DFT results

| Compound | Space group | Functional | Result |
|---|---|---|---|
| CuAu-ordered Ga₂AsP | - | MACE-MPA-0 (machine-learned potential) | volume of the conventional unit cell 88.81 Å³; number of atoms in the cell 4; volume per atom 22.20 Å³ |
| InGa2P2Sb | Imm2 | vdW-DF3-opt1 | volume of the conventional unit cell 296.2 Å³; number of atoms in the cell 12 |
| intermetallic La₂IrPd₃Sn₄ | P4̄m2 | r2SCAN meta-GGA | volume of the conventional unit cell 225.3 Å³; number of atoms in the cell 10 |
| intermetallic Zr₂Ag | I4/mmm | r2SCAN meta-GGA | volume of the conventional unit cell 127.8 Å³; number of atoms in the cell 6; volume per atom 21.29 Å³ |
| intermetallic Ta₂ReRu | Fm3̄m | vdW-DF-C09 | volume of the conventional unit cell (16 atoms) 252.9 Å³ |
| intermetallic V₁₀CoNi | C2/m | DFT (PBEsol) | volume of the conventional unit cell (Z = 2) 297.2 Å³ |
| PbGe | P3m1 | PET-OMAD-S (machine-learned potential) | volume of the conventional unit cell (Z = 4) 252.5 Å³ |
| intermetallic Sc₈MgAg₂ | C2/m | r2SCAN meta-GGA | volume of the conventional unit cell 503.6 Å³; number of atoms in the cell 22 |
| silver tellurite (Ag₂TeO₃) | C2/m | r²SCAN+rVV10 | volume of the conventional unit cell (Z = 4) 442.3 Å³ |
| Lu2Mg3Pb3 | P63/mcm | r2SCAN meta-GGA | volume of the conventional unit cell (Z = 2) 426.4 Å³ |
| intermetallic RuCuTi₂ | P4/mmm | MACE-MPA-0 (machine-learned potential) | volume of the conventional unit cell 57.74 Å³; number of atoms in the cell 4 |
| AuCd₂InS₄ (gold cadmium indium sulfide) | I4̄2m | SevenNet-0 (machine-learned potential) | volume of the conventional unit cell 414.5 Å³; number of formula units Z 2 |
| In₂Ga₂As₂BiSb | Pm | r²SCAN+D3(BJ)-ATM | volume of the conventional unit cell (Z = 1) 232.7 Å³; volume per atom 29.08 Å³ |
| intermetallic HfTa₂W₃ | Amm2 | r2SCAN meta-GGA | volume of the conventional unit cell (Z = 2) 207.4 Å³; volume per atom 17.28 Å³ |
| Ba3Bi2TeO9 | P-3c1 | r2SCAN meta-GGA | volume of the conventional unit cell (Z = 2) 494.7 Å³ |
| CuAlSSe | I212121 | DFT (PBEsol) | volume of the conventional unit cell (16 atoms) 315.6 Å³; volume per atom 19.72 Å³ |
| CaSn₂Ge₂ (calcium tin germanide) | P3̄m1 | revPBE+D3(BJ) | volume of the conventional unit cell (5 atoms) 125.6 Å³ |
| intermetallic Fe₂Co₂Ni₅Au₃ | Cm | PET-OMat-S (machine-learned potential) | volume of the conventional unit cell (Z = 2) 307.8 Å³ |
| WMoN₂ (tungsten molybdenum nitride) | Cm | DFT (PBEsol) | volume of the conventional unit cell 316.7 Å³; number of formula units Z 8 |
| intermetallic Ba₂Au₆GaAl | C2/m | r2SCAN meta-GGA | volume of the conventional unit cell (20 atoms) 492.6 Å³ |
| InMo₇(P₂O₇)₈ | P1̄ | r²SCAN+U | volume of the conventional unit cell (80 atoms) 1044 Å³ |
| ZnTe | F-43m | DFT (PBEsol) | volume of the conventional unit cell 223.0 Å³; number of atoms in the cell 8; volume per atom 27.88 Å³ |
| monoclinic Ba₂BiTaO₆ | - | SevenNet-0+D3(BJ) (machine-learned potential) | volume of the conventional unit cell (Z = 2) 318.9 Å³ |
| MgLi2In | I4/mmm | SevenNet-l3i5 (machine-learned potential) | volume of the conventional unit cell 151.1 Å³; number of formula units Z 2; volume per atom 18.89 Å³ |